First-principles data

crystal; symmetry; theory; remark; gap slope with pressure [meV/GPa]; theoretical gap slope with log volume [eV]; theoretical least direct gap slope with log volume [eV]; hydrostatic bulk modulus [GPa]
Cu2TeBr6; R-3, No. 148; r²SCAN+rVV10; -; 0.4; -0.01; -0.46; 18.6
Na3Pr(BO3)2; P21/c; r2SCAN; 4f levels left out; 83.7; -5.36; -5.36; 64.1